Calculated properties

When ZrPtZnIn in F-43m is calculated with r²SCAN, the imaginary part of the interband dielectric function at 3 eV is 17 and the imaginary part of the interband dielectric function at 5 eV is 16. When LaRu2Si2 in I4/mmm is calculated with r²SCAN, the imaginary part of the interband dielectric function at 0.5 eV is 24, the imaginary part of the interband dielectric function at 0.75 eV is 27, the imaginary part of the interband dielectric function at 1 eV is 22, the imaginary part of the interband dielectric function at 1.25 eV is 13, the imaginary part of the interband dielectric function at 1.5 eV is 12 and the imaginary part of the interband dielectric function at 2 eV is 17. When TiCuAl2 in P4/mmm is calculated with r²SCAN, the imaginary part of the interband dielectric function at 3 eV is 11 and the imaginary part of the interband dielectric function at 5 eV is 14. We ran r²SCAN on Sr2Cu4AgSb3 in P-4m2 and found that its imaginary part of the interband dielectric function at 0.5 eV is 23, its imaginary part of the interband dielectric function at 0.75 eV is 12, its imaginary part of the interband dielectric function at 1 eV is 15, its imaginary part of the interband dielectric function at 1.25 eV is 17, its imaginary part of the interband dielectric function at 1.5 eV is 13 and its imaginary part of the interband dielectric function at 2 eV is 16. We ran r2SCAN+rVV10 on Ba2PdCu in R3m and found that its imaginary part of the interband dielectric function at 3 eV is 6.3 and its imaginary part of the interband dielectric function at 5 eV is 2.7. We ran r²SCAN on MgPdAgZn in F-43m and found that its imaginary part of the interband dielectric function at 3 eV is 4.4 and its imaginary part of the interband dielectric function at 5 eV is 4.6. When CuV2Se4 in Fd-3m is calculated with r²SCAN, the imaginary part of the interband dielectric function at 3 eV is 10 and the imaginary part of the interband dielectric function at 5 eV is 6.9. When ordered Mg1.5Zn0.5Rh in Cmmm is calculated with r²SCAN, the imaginary part of the interband dielectric function at 0.5 eV is 74, the imaginary part of the interband dielectric function at 0.75 eV is 38, the imaginary part of the interband dielectric function at 1 eV is 31, the imaginary part of the interband dielectric function at 1.25 eV is 27, the imaginary part of the interband dielectric function at 1.5 eV is 21 and the imaginary part of the interband dielectric function at 2 eV is 13. We ran r²SCAN on Ti5Ru4Ag in P4/mmm and found that its imaginary part of the interband dielectric function at 3 eV is 26 and its imaginary part of the interband dielectric function at 5 eV is 12. When ScSnTe3 in P21/m is calculated with r2SCAN+rVV10, the imaginary part of the interband dielectric function at 3 eV is 13 and the imaginary part of the interband dielectric function at 5 eV is 8.0. We ran r²SCAN on MgWB4 in P6/mmm and found that its imaginary part of the interband dielectric function at 0.5 eV is 27, its imaginary part of the interband dielectric function at 0.75 eV is 34, its imaginary part of the interband dielectric function at 1 eV is 36, its imaginary part of the interband dielectric function at 1.25 eV is 32, its imaginary part of the interband dielectric function at 1.5 eV is 27 and its imaginary part of the interband dielectric function at 2 eV is 14. When Ca3Pd2Pt7 in R-3m is calculated with r²SCAN, the imaginary part of the interband dielectric function at 3 eV is 9.5 and the imaginary part of the interband dielectric function at 5 eV is 4.9.